Computed values

r2SCAN+rVV10 gives CaZn2MnN16H32Cl8 (space group P2/m) a density of 2.18 g/cm^3, an E_compound − E_competing phases of 154 meV atom⁻¹ and a cohesion energy of 3.40 eV atom⁻¹.
r²SCAN predicts that NaInW2O8 (space group P2/c) has a density of 7.10 g/cm^3, an E_compound − E_competing phases of -31 meV atom⁻¹ and a cohesion energy of 5.78 eV atom⁻¹. As measured, it has a density of 7.14 g/cm³ (X-ray density, X-ray diffraction).
r²SCAN gives YMnGe (space group Pnma) a density of 5.99 g/cm^3, a cohesion energy of 4.45 eV atom⁻¹ and a total density of states (TDOS) at E_F of 0.50 per eV per atom.
r2SCAN+rVV10 predicts that amorphous Ga91Ge9 oxide (remark: a learned potential made the glass) has a density of 5.223 g/cm^3, a tensile modulus of 119.357 GPa, an average cation CN of 4.641, an average bond length of 1.891 angstrom and a formation energy relative to the pure elements of -1.974 eV atom⁻¹.
r2SCAN+rVV10 predicts that Sc2S5 (space group P-1) has a density of 2.70 g/cm^3, an E_compound − E_competing phases of 46 meV atom⁻¹, a cohesion energy of 4.94 eV atom⁻¹ and a total density of states (TDOS) at E_F of 0.06 per eV per atom.
r2SCAN+rVV10 predicts that BaCdSe2 (space group Pnma) has a density of 5.73 g/cm^3, an E_compound − E_competing phases of 22 meV atom⁻¹ and a cohesion energy of 3.80 eV atom⁻¹.
r2SCAN+rVV10 predicts that La3PbO (space group Pm-3m) has a density of 8.22 g/cm^3, an E_compound − E_competing phases of -1 meV atom⁻¹, a cohesion energy of 5.37 eV atom⁻¹ and a total density of states (TDOS) at E_F of 0.90 per eV per atom.
r2SCAN+U predicts that Cu2NiTiO4 (space group P2/c) has a density of 5.52 g/cm^3 and an E_compound − E_competing phases of 4 meV atom⁻¹. As measured, Cu2NiTiO4 (CuFeO2 type, R-3m) has a density of 5.48 g/cm³ (X-ray density).
r²SCAN predicts that Cd4BeO5 (space group I4_1/amd) has a density of 7.30 g/cm^3, an E_compound − E_competing phases of 209 meV atom⁻¹ and a cohesion energy of 3.62 eV atom⁻¹.
r²SCAN predicts that BaMnTaN3 (space group P2_1) has a density of 7.02 g/cm^3, an E_compound − E_competing phases of -8 meV atom⁻¹ and a cohesion energy of 5.72 eV atom⁻¹.
r2SCAN+rVV10 gives amorphous Bi27.6Ba15.5O56.9 (remark: a learned potential made the glass) a density of 7.143 g/cm^3, a tensile modulus of 35.537 GPa, an average cation CN of 5.034, an average bond length of 2.451 angstrom and a formation energy relative to the pure elements of -1.814 eV atom⁻¹.
r2SCAN+U gives CuGeO3 (space group Pbcm) a density of 5.08 g/cm^3. Experiment gives CuGeO3 (Pmma) a density of 5.1 g/cm³ (300 K).
r2SCAN+rVV10 predicts that amorphous Si27.4Zn4.1P2.7O65.8 (remark: a learned potential made the glass; the cells have voids) has a density of 2.42 g/cm^3.
r²SCAN predicts that Mn5Mo2 (space group I4/mmm) (remark: doubtful) has a density of 7.598 g/cm^3, a mean NN distance of 2.632 angstrom, a lattice parameter along the a axis of 3.129 angstrom, a c-axis lattice parameter of 20.83 angstrom and a mean distance between the Mn site and its first-shell neighbors of 2.763 angstrom.
r2SCAN+rVV10 gives amorphous germanium-tellurium-sulfur (19 at.% Ge, 42 at.% Te and 39 at.% S) (remark: a learned potential made the glass; the alloy has partly unmixed) a density of 4.20 g/cm^3.
r²SCAN predicts that MgZn3O4 (space group R3m) has a density of 4.99 g/cm^3, an E_compound − E_competing phases of 40 meV atom⁻¹ and a cohesion energy of 4.10 eV atom⁻¹.
r2SCAN+rVV10 predicts that LiMgIn3As4 (space group P-4m2) has a density of 4.93 g/cm^3, an E_compound − E_competing phases of 47 meV atom⁻¹ and a cohesion energy of 3.11 eV atom⁻¹.
r²SCAN gives Cu2CdSiSeS3 (space group Cm) a density of 4.63 g/cm^3, an E_compound − E_competing phases of 14 meV atom⁻¹ and a cohesion energy of 3.71 eV atom⁻¹.
r2SCAN+rVV10 gives amorphous Al26.8Hf6.8Si4.2O62.2 (remark: a learned potential made the glass) a density of 4.473 g/cm^3, a tensile modulus of 149.385 GPa, an average cation CN of 4.860, an average bond length of 1.861 angstrom and a formation energy relative to the pure elements of -3.292 eV atom⁻¹.
r²SCAN predicts that CsCuThTe3 (space group Cmcm) has a density of 6.03 g/cm^3 and a cohesion energy of 4.10 eV atom⁻¹.
HSE06 predicts that BaPbMnO4 (space group I4mm) has a density of 7.803 g/cm^3, a mean NN distance of 2.107 angstrom, a lattice parameter along the a axis of 3.841 angstrom, a c-axis lattice parameter of 13.37 angstrom and a Pb-site bond length averaged over the 9 nearest neighbours of 2.689 angstrom.
r2SCAN+rVV10 predicts that YbSiBr6 (space group P-1) has a density of 4.01 g/cm^3, an E_compound − E_competing phases of 30 meV atom⁻¹, a cohesion energy of 3.37 eV atom⁻¹ and a total density of states (TDOS) at E_F of 0.62 per eV per atom.
PBEsol predicts that In4BPSb4 (space group R3m) has a density of 5.606 g/cm^3, a mean NN distance of 2.578 angstrom, a lattice parameter along the a axis of 4.334 angstrom, a c-axis lattice parameter of 53.98 angstrom and a B-site bond length averaged over the 4 nearest neighbours of 2.501 angstrom.
r2SCAN+rVV10 predicts that amorphous Al25Hf7.4Nb4.4O63.2 (remark: a learned potential made the glass) has a density of 5.08 g/cm^3.
r2SCAN+rVV10 predicts that amorphous In18.1Zn15.1Ga9.9O57 (remark: a learned potential made the glass) has a density of 6.18 g/cm^3.
r²SCAN predicts that amorphous molybdenum-tantalum-titanium (52 at.% Mo, 26 at.% Ta and 22 at.% Ti) (remark: a learned potential made the glass; some cells are partly ordered) has a density of 10.6 g/cm^3.
r²SCAN gives cubic NbC a density of 7.74 g/cm^3, an E_compound − E_competing phases of 7 meV atom⁻¹, a cohesion energy of 7.66 eV atom⁻¹ and a total density of states (TDOS) at E_F of 0.35 per eV per atom. As measured, it has a density of 7.6 g/cm³ (given as specific gravity) and a cohesive energy of 384 kcal/mol.
r²SCAN gives CuAl2S4 (space group Fd-3m) a density of 3.36 g/cm^3, an E_compound − E_competing phases of 47 meV atom⁻¹, a cohesion energy of 4.23 eV atom⁻¹ and a total density of states (TDOS) at E_F of 0.53 per eV per atom.
r²SCAN gives InAl2GaSb3As (space group Pm) a density of 4.852 g/cm^3, a mean NN distance of 2.604 angstrom, a lattice parameter along the a axis of 7.130 angstrom, a b-axis lattice constant of 4.335 angstrom, a c-axis lattice parameter of 7.516 angstrom and a conventional unit-cell parameter β of 90.14 deg.
r²SCAN gives Rb7TlCrMo7Sb8O48 (space group Cm) a density of 4.95 g/cm^3, an E_compound − E_competing phases of 17 meV atom⁻¹ and a cohesion energy of 4.75 eV atom⁻¹.
r2SCAN+rVV10 predicts that amorphous Ta17.2Hf7.1Nb5.3O70.4 (remark: a learned potential made the glass) has a density of 7.222 g/cm^3, a tensile modulus of 89.505 GPa, an average cation CN of 5.736, an average bond length of 1.992 angstrom and a formation energy relative to the pure elements of -3.139 eV atom⁻¹.
r²SCAN predicts that Tl2S3 (space group Cc) has a density of 5.94 g/cm^3, an E_compound − E_competing phases of 123 meV atom⁻¹ and a cohesion energy of 2.76 eV atom⁻¹.